{"formula": "sapphire (Al2O3)", "case": "La–F defect pair (La_{Al}–F_{O})", "xc": "PBE0", "remark": "some electrons of F_O–La_Al(-2) may be the host's own", "(2-/-) defect level above the top of the valence band [eV]": 7.83}
{"formula": "Ba3Sb2", "sg": "R-3c, #167", "xc": "r²SCAN+rVV10", "mean Ba Bader volume [Å^3]": 36.6, "mean Sb Bader volume [Å^3]": 73.1}
{"formula": "AgPtAuO4", "sg": "Imma, #74", "xc": "r²SCAN", "optical absorption per unit volume of a small spherical particle in water between 400 and 700 nm [μm²/μm³]": 9.8, "optical absorption per unit volume of a small spherical particle in water between 700 and 1350 nm [μm²/μm³]": 4.3}
{"formula": "cubic AlN", "sg": "F-43m, #216", "case": "temperature: 300, grain: 20", "xc": "r²SCAN", "maximum directional lattice thermal conductivity at 300 K from the Boltzmann transport equation with r2SCAN [W/m·K]": 312.79, "Tr(κL)/3 of the isotopically pure material at 300 K (BTE, r2SCAN functional) [W/m·K]": 313.12, "four-phonon scattering fraction for heat-carrying modes at 300 K from the Boltzmann transport equation with r2SCAN [%]": 2.0, "thermal-conductivity-weighted median phonon mean free path at 300 K from r2SCAN BTE calculations [nm]": 170.0, "aa component of the lattice thermal conductivity tensor at 300 K (BTE with r2SCAN force constants) [W/m·K]": 312.79, "lattice thermal conductivity along the b axis at 300 K (BTE, r2SCAN) [W/m·K]": 312.79, "expt.": "AlN (phase not stated): thermal conductivity = 258 W/(m K) (ceramic, 293 K, sintered 24 h at 1800 C with Y2O3, grain boundary phase eliminated, laser flash)"}
{"formula": "ordered In0.5Sc0.5N", "sg": "P-3m1, #164", "case": "in the unit cell of GaScN2", "xc": "HSE06", "computed band gap [eV]": 2.80}
{"formula": "KNd2NbO6", "sg": "C2/m, #12", "xc": "r²SCAN", "remark": "4f levels left out", "computed band gap [eV]": 4.09}
{"formula": "NaNdS2", "sg": "R-3m, #166", "xc": "r²SCAN", "electron mass m* in the basal (ab) plane [mₑ]": 0.50, "me*[001] [mₑ]": 0.68}
{"formula": "Ba2Pd3Al9", "sg": "C2/c", "xc": "r²SCAN", "average Bader charge of Ba [e]": 0.96, "average Bader charge of Pd [e]": -2.57, "average Bader charge of Al [e]": 0.64}
{"formula": "HoMg2Cu9", "sg": "P63/mmc", "xc": "r²SCAN", "Ho 5d contribution to N(EF) in states per eV per Ho atom": 0.91, "Cu 3d contribution to N(EF) in states per eV per Cu atom": 0.10}
{"formula": "C20H18N8NiS4", "sg": "P-1, #2", "xc": "r²SCAN+rVV10", "mean Ni Bader volume [Å^3]": 13.3, "mean C Bader volume [Å^3]": 10.2, "mean N Bader volume [Å^3]": 17.6, "mean H Bader volume [Å^3]": 5.6, "mean S Bader volume [Å^3]": 26.7}
{"formula": "KAg2PO4", "sg": "I-42m, #121", "xc": "PBEsol", "lowest zone-center optical phonon frequency (negative if imaginary) [cm-1]": -38.87, "ε∞ (isotropic average)": 3.761, "static refractive index n(0) averaged over directions": 1.939}
{"formula": "Rb2PuBr4F2", "sg": "C2/m, #12", "xc": "r²SCAN+rVV10", "Pu local moment [μ_B]": 3.48}
{"formula": "ordered In0.25Al0.75N", "sg": "Pm, #6", "case": "in the unit cell of GaAl3N4", "xc": "TASK", "computed lowest direct bandgap [eV]": 3.646}
{"formula": "Ca2Zn2I", "sg": "P63/mmc, #194", "xc": "r²SCAN+rVV10", "bulk resistivity times mean free path along the axis where the product is largest [×10⁻¹⁶ Ω m²]": 252}
{"formula": "Nb2Ir2InSb", "sg": "I-42d", "case": "(110) surface, ending in Nb2Ir2InSb over Nb2Ir2InSb", "xc": "r²SCAN", "γ_surf [J/m²]": 2.11}
{"formula": "LaPd2Si", "sg": "Cmcm, #63", "xc": "r²SCAN", "reflectance (λ = 450 nm) [%]": 40, "reflectance (λ = 550 nm) [%]": 43, "reflectance (λ = 633 nm) [%]": 53, "reflectance (λ = 650 nm) [%]": 53}
{"formula": "NbCo6Ga5", "sg": "Cmmm", "xc": "r²SCAN", "4p orbital population per Ga atom (occupied states)": 2.4, "occupied Ga 4p band center relative to the Fermi level [eV]": -4.50}
{"formula": "TiMnIr2", "sg": "Fm-3m, #225", "xc": "r²SCAN+SOC", "net spin magnetization [T]": 1.00}
{"formula": "NbCo", "sg": "Pm-3m", "xc": "r²SCAN", "largest local moment [μ_B]": 1.71, "spontaneous magnetization [T]": 0.74, "absolute DOS spin polarization at EF [%]": 25, "min(E_non-FM) − EFM [meV per magnetic atom]": 55.4}
{"formula": "As32Te29Se39 glass (at.%)", "xc": "r²SCAN+rVV10", "remark": "a learned potential made the glass", "constant-volume specific heat (harmonic approximation, 500 K) [J/g·K]": 0.268, "constant-volume specific heat (harmonic approximation, 600 K) [J/g·K]": 0.269}
{"formula": "LiC2O2", "sg": "C2/m, #12", "case": "Cl-on-O substitution (Cl_{O}), Wyckoff position 4h (0, 0.26, 0.5)", "xc": "HSE06", "remark": "further charges may be stable", "(0/+) defect level above the top of the valence band [eV]": 1.89, "(0/+) defect level below the bottom of the conduction band [eV]": 1.81, "(-/0) defect level above the top of the valence band [eV]": 3.06, "(-/0) defect level below the bottom of the conduction band [eV]": 0.64}
{"formula": "FrInSe", "sg": "Cmcm, #63", "xc": "HSE06", "computed Eg (with SOC) [eV]": 0.00}
{"formula": "RbLi2BiBr6", "sg": "R-3", "xc": "r²SCAN+D4", "remark": "doubtful: it includes the strain energy of another functional's geometry", "ΔEf [eV atom⁻¹]": -1.59}
{"formula": "tetragonal AgInS2(101)/tetragonal CuInSe2(101) junction", "xc": "r²SCAN+rVV10 with dielectric-dependent hybrid r²SCAN band edges", "remark": "not checked against measurements", "valence band offset (AgInS2 relative to CuInSe2) [eV]": -0.78, "conduction band offset (AgInS2 relative to CuInSe2) [eV]": 0.20}
{"formula": "CsGaTe2", "sg": "Ama2, #40", "case": "+0.75% [100]/[001] shear strain", "xc": "MN12-SX", "computed band gap [eV]": 1.96}
{"formula": "YBiO2I2", "sg": "P4mm, #99", "xc": "HSE06+D3(BJ)", "remark": "without LO-TO splitting", "highest phonon wavenumber at q = 0 (without LO–TO splitting) [cm-1]": 490}
{"formula": "C16H20CuMo6N6O22", "sg": "P-1, #2", "xc": "r²SCAN+rVV10", "mean Cu Bader volume [Å^3]": 8.8, "mean Mo Bader volume [Å^3]": 9.2, "mean C Bader volume [Å^3]": 10.4, "mean O Bader volume [Å^3]": 15.4, "mean N Bader volume [Å^3]": 12.1, "mean H Bader volume [Å^3]": 4.1}
{"formula": "BiZnO3", "sg": "R3, #146", "case": "free carriers (electrons)", "xc": "HSE06+SOC", "largest ratio of power factor to scattering time at 300 K [×10¹⁰ W/(m K² s)]": 4.1, "largest ratio of power factor to scattering time at 600 K [×10¹⁰ W/(m K² s)]": 12, "largest ratio of power factor to scattering time at 900 K [×10¹⁰ W/(m K² s)]": 20}
{"formula": "Pt6Cu8SnPb", "sg": "P-1, #2", "xc": "PBEsol", "average DOS within approximately ±0.4 eV of the Fermi level [states/eV per atom]": 0.354}
{"formula": "ordered NiSeBr0.5Cl0.5", "sg": "Pmm2, #25", "xc": "r²SCAN+rVV10", "ΔEf [eV atom⁻¹]": -0.52}
{"formula": "Ca2VO3", "sg": "P-3m1", "xc": "r²SCAN+U", "calculated density [g/cm³]": 4.03, "energy above the convex hull of competing phases [meV/atom]": 27}
{"formula": "Li2SrAg2Sb2", "sg": "R-3m, #166", "xc": "r²SCAN", "computed band gap [eV]": 0.00}